1. Cu2O5S2Sc2Sr3 (I4/mmm, no. 139): HSEsol formation enthalpy -2.63 eV atom⁻¹
2. Rb3CuO2 (P21/c), electrons: r2SCAN+SOC Seebeck coefficient α for a doping density of 1e+18/cm³ at 600 K -548 uV/K, Seebeck coefficient α for a doping density of 1e+19/cm³ at 600 K -352 uV/K, Seebeck coefficient α for a doping density of 1e+20/cm³ at 600 K -168 uV/K, Seebeck coefficient α for a doping density of 1e+21/cm³ at 600 K -35 uV/K
3. Br6CoK2 (R-3m, no. 166): DFT-HSE06 calculated band gap in one spin channel 2.47 eV
4. AgCaSn2Zn (I-4m2, no. 119): DFT-r2SCAN Ca 3d partial density of states at the Fermi level per eV per Ca atom 0.17, Ag 4d partial density of states at the Fermi level per eV per Ag atom 0.049, Zn 3d partial density of states at the Fermi level per eV per Zn atom 0.006, Sn 5s partial density of states at the Fermi level per eV per Sn atom 0.027, Sn 5p partial density of states at the Fermi level per eV per Sn atom 0.30
5. (FexGa1−x)2O3 (x = 0.375) (R-3c, no. 167), randomly mixed alloy: DFT-HSE06 calculated electronic band gap 3.54 eV
6. CuRb2Se4Ta (Fddd, no. 70), titanium dopant on a tantalum site (Ti_Ta), in the growth limit that most favours this defect: r2SCAN+rVV10 with HSE06 band edges (remark: further charges may be stable) formation energy for EF in the middle of the band gap -0.01 eV
7. AlNbPt2 (P4/mmm, no. 123): AM05 frequency of the lowest Γ-point optical mode (negative values denote imaginary frequencies) 88.38 1/cm
8. Te2SO7 (Pmn21), (120) surface: r2SCAN+rVV10 surface energy γ 0.47 J/m²
9. monoclinic HfO2 (P21/c), Sn on Hf's site next to interstitial Cu: PBE0 Eb for Sn_Hf^0 + Cu_i^+3 -> (Sn_Hf-Cu_i)^+3 (positive means attraction) 0.13 eV, Eb for Sn_Hf^0 + Cu_i^+2 -> (Sn_Hf-Cu_i)^+2 (positive means attraction) 0.11 eV, Eb for Sn_Hf^0 + Cu_i^+1 -> (Sn_Hf-Cu_i)^+1 (positive means attraction) 0.09 eV, Eb for Sn_Hf^-2 + Cu_i^+1 -> (Sn_Hf-Cu_i)^-1 (positive means attraction) 0.91 eV
10. InGaAs2 (110)–dimolybdenum carbide interface: DFT-r2SCAN specific interfacial energy 1.47 J/m²
11. PdF4 (P2/c): r2SCAN+rVV10 shifted to the HSE06 gap lowest photon energy with direct absorption coefficient α_dir ≥ 1 μm⁻¹ 3.34 eV, calculated offset of the absorption onset above the band gap 0.24 eV, lowest photon energy with direct absorption coefficient α_dir ≥ 10 μm⁻¹ 3.94 eV, direct optical absorption coefficient α at λ = 589 nm 0.00 per μm, maximum theoretical PV efficiency for a 0.5-micrometer-thick absorber (direct absorption only) 1.8 %
12. Ba2S3Zn (Pnma, no. 62), neutral vacant sulfur site (Va_S) (site 2 of 3), 48-atom supercell, referenced to the pure elements: PET-OMat-S (machine-learned potential) E_f 3.28 eV